Calculated properties

Y₄MgRuZn₂ in R-3m
functional: r2SCAN meta-GGA
reflectance (450 nm): 52 %
reflectance (550 nm): 49 %
reflectance (633 nm): 49 %
reflectance (650 nm): 49 %

Co₃Ga₃Ge in R-3m
functional: r2SCAN meta-GGA
reflectance (450 nm): 32 %
reflectance (550 nm): 47 %
reflectance (633 nm): 53 %
reflectance (650 nm): 53 %

PtCuAg in I4mm
functional: r2SCAN meta-GGA
reflectance (450 nm): 56 %
reflectance (550 nm): 64 %
reflectance (633 nm): 61 %
reflectance (650 nm): 60 %

HfZr2Zn6 in P6/mmm
functional: r2SCAN meta-GGA
reflectance (450 nm): 43 %
reflectance (550 nm): 46 %
reflectance (633 nm): 49 %
reflectance (650 nm): 50 %

La₂YMg₃Ir₂Pt in Amm2
functional: r2SCAN meta-GGA
reflectance (450 nm): 53 %
reflectance (550 nm): 53 %
reflectance (633 nm): 55 %
reflectance (650 nm): 55 %

Mg₈Pd₂Cu in C2/m
functional: r2SCAN meta-GGA
reflectance (450 nm): 69 %
reflectance (550 nm): 79 %
reflectance (633 nm): 80 %
reflectance (650 nm): 80 %

YPdGe₂ in Cmcm
functional: r2SCAN meta-GGA
reflectance (450 nm): 48 %
reflectance (550 nm): 55 %
reflectance (633 nm): 51 %
reflectance (650 nm): 52 %

Ca₂Cu₃ZnGa₄ in P-4m2
functional: r2SCAN meta-GGA
reflectance (450 nm): 62 %
reflectance (550 nm): 72 %
reflectance (633 nm): 71 %
reflectance (650 nm): 70 %

PtAgZn₆ in P-6m2
functional: r2SCAN meta-GGA
reflectance (450 nm): 58 %
reflectance (550 nm): 45 %
reflectance (633 nm): 77 %
reflectance (650 nm): 81 %

LaMg₂PtGe in I4mm
functional: r2SCAN meta-GGA
reflectance (450 nm): 53 %
reflectance (550 nm): 58 %
reflectance (633 nm): 62 %
reflectance (650 nm): 62 %

ScHfPt2 in Cmcm
functional: r2SCAN meta-GGA
reflectance (450 nm): 40 %
reflectance (550 nm): 50 %
reflectance (633 nm): 59 %
reflectance (650 nm): 62 %

Y₂PtSb in Amm2
functional: r2SCAN+rVV10
reflectance (450 nm): 50 %
reflectance (550 nm): 43 %
reflectance (633 nm): 45 %
reflectance (650 nm): 44 %

CoNi₂Be₃ in Cmmm
functional: r2SCAN meta-GGA
reflectance (450 nm): 56 %
reflectance (550 nm): 57 %
reflectance (633 nm): 57 %
reflectance (650 nm): 57 %

SrAg₂Al₅ in Immm
functional: r2SCAN meta-GGA
reflectance (450 nm): 65 %
reflectance (550 nm): 66 %
reflectance (633 nm): 60 %
reflectance (650 nm): 59 %

NiAgSb2 in P-3m1
functional: r2SCAN meta-GGA
reflectance (450 nm): 53 %
reflectance (550 nm): 62 %
reflectance (633 nm): 65 %
reflectance (650 nm): 66 %

Ca₂Ni₂Si in Immm
functional: r2SCAN meta-GGA
reflectance (450 nm): 50 %
reflectance (550 nm): 54 %
reflectance (633 nm): 57 %
reflectance (650 nm): 57 %